DFT-r2SCAN run on TaPt₂(001) surface (space group Cmcm) finished: surface formation energy = 1.96 J/m²
r2SCAN+SOC run on AuCuSn2 (space group R-3), (11-20) surface, 7.3 Å film (remark: doubtful: it includes the strain energy of another functional's geometry) finished: surface formation energy = 0.76 J/m²
DFT (LDA) run on Cs2SnHgBr6 (space group R-3), (11-20) surface, 12.0 Å film (remark: doubtful: it includes the strain energy of another functional's geometry) finished: surface formation energy = 0.16 J/m²
DFT-r2SCAN run on Fe6Al2B (space group Fm-3m), (311) surface finished: surface formation energy = 1.99 J/m²